Computed values

r2SCAN with HSE06 band edges run on ScCo2 on 4H-SiC(000-1) (remark: this method failed its lab check) finished: ΦBn = 1.27 eV, ΦBp = 1.86 eV
r2SCAN+rVV10 with HSE06 band edges run on InSe monolayer contacted by Re(0001) (remark: the sheet didn't stay whole; this method failed a lab check: a barrier's change between two contacts, against spectra) finished: ΦBn = 0.738 eV, ΦBp = 1.67 eV
r2SCAN with HSE06 band edges run on interface between MoAl5 and 6H-SiC(0001) (remark: this method failed its lab check) finished: ΦBn = 1.23 eV, ΦBp = 1.68 eV
r2SCAN with HSE06 band edges run on interface between Sn4As3 and AlGaN2(000-1) (remark: this method failed its lab check) finished: ΦBn = 1.64 eV, ΦBp = 2.54 eV
r2SCAN+rVV10 with HSE06 band edges run on Im-3m Ta(110)/F-43m SiGe(110) (remark: this method failed a lab check: a barrier's change between two metals on one substrate) finished: ΦBn = 0.657 eV, ΦBp = 0.351 eV
r2SCAN with HSE06 band edges run on Nb3Ga on O-terminated diamond(001) (remark: this method failed its lab check) finished: ΦBn = 3.42 eV, ΦBp = 1.88 eV
r2SCAN+rVV10 with HSE06 band edges run on Pm-3m YMg(111) on R-3m B6O(0001) (remark: this method failed a lab check: a barrier's change between two metals on one substrate) finished: ΦBn = -0.254 eV, ΦBp = 3.06 eV
r2SCAN with HSE06 band edges run on interface between ZrVSi and CdTe(110) (remark: this method failed its lab check) finished: ΦBn = -0.03 eV, ΦBp = 1.27 eV
r2SCAN with hybrid band edges run on a-Al2Ca2O5 on a Si substrate (remark: a learned potential made the glass; this method failed its lab check) finished: electron tunneling barrier = 1.663 eV, hole tunneling barrier = 3.57 eV
r2SCAN+rVV10 with HSE06 band edges run on Cu(111) on BaWO4(001) (scheelite structure) finished: ΦBn = 2.09 eV
DFT (r2SCAN) run on Sn_Si at the MoSi2(110)/Si(001) interface, 1.12×10¹⁴ per cm² (remark: an idealized interface; this method failed its lab check) finished: n-type Schottky barrier height = 0.57 eV, hole barrier height = 0.21 eV
r2SCAN+rVV10 with HSE06 band edges run on Immm Nb3B4(001) on Pm-3m CsBr(110) (remark: this method failed a lab check: a barrier's change between two metals on one substrate) finished: ΦBn = 1.10 eV, ΦBp = 4.47 eV
r2SCAN with HSE06 band edges run on WB2 on AlGaAs2(110) (remark: this method failed its lab check) finished: ΦBn = 0.87 eV, ΦBp = 0.87 eV
r2SCAN with HSE06 band edges run on interface between CoGa3 and AlN(000-1) (remark: this method failed its lab check) finished: ΦBn = 2.91 eV, ΦBp = 2.70 eV
r2SCAN with HSE06 band edges run on interface between Ir2Si and Si(111), with interfacial Ga (remark: this method failed its lab check) finished: ΦBn = 0.82 eV, ΦBp = 0.30 eV
r2SCAN with HSE06 band edges run on interface between VGe2 and Si(111) finished: ΦBn = 0.50 eV, ΦBp = 0.62 eV
r2SCAN with HSE06 band edges run on interface between Ho and GaAs(110) (remark: this method failed a lab check: a barrier's change between two contacts on one III–V crystal; this method failed a lab check: a barrier's change between two nitrides or other such compounds on Si or Ge; 4f levels left out) finished: ΦBn = 0.67 eV, ΦBp = 0.56 eV; vs experiment: Ho on GaAs: Schottky barrier for electrons 0.74 eV (film, 1e+16 carriers per cm³, MOCVD-grown GaAs, metal deposited in UHV, I-V)
r2SCAN with HSE06 band edges run on interface between Al and Si(110) finished: ΦBn = 0.592 eV, ΦBp = 0.527 eV; vs experiment: Al on Si: Schottky barrier for electrons 0.68 eV (300 K, n-type), Schottky barrier for holes 0.58 eV (p-type, etched surface)
r2SCAN+rVV10 with HSE06 band edges run on P4_2/mnm V8N(100)/P-3m1 SrMg2N2(10-11) (remark: this method failed a lab check: a barrier's change between two metals on one substrate) finished: ΦBn = 0.11 eV, ΦBp = 2.83 eV
r2SCAN with HSE06 band edges run on interface between LaCo5 and 6H-SiC(000-1) (remark: this method failed its lab check) finished: ΦBn = 1.16 eV, ΦBp = 1.74 eV
r2SCAN with HSE06 band edges run on V2B3 on InGaAs2(001) (remark: this method failed its lab check) finished: ΦBn = -0.17 eV, ΦBp = 0.69 eV
r2SCAN+rVV10 with HSE06 band edges run on Fm-3m NiSi2(110)/P4/nmm WO3(001) (remark: this method failed a lab check: a barrier's change between two metals on one substrate) finished: ΦBn = -0.831 eV, ΦBp = 2.50 eV
r2SCAN+rVV10 with HSE06 band edges run on monolayer GaSe on Al(111) (remark: this method failed a lab check: a barrier's change between two contacts, against spectra) finished: ΦBn = 0.755 eV, ΦBp = 2.23 eV
r2SCAN with HSE06 band edges run on Gd3Si5 on GaSb(001) (remark: this method failed a lab check: a barrier's change between two contacts on one III–V crystal; this method failed a lab check: a barrier's change between two nitrides or other such compounds on Si or Ge; 4f levels left out) finished: ΦBn = 0.25 eV, ΦBp = 0.28 eV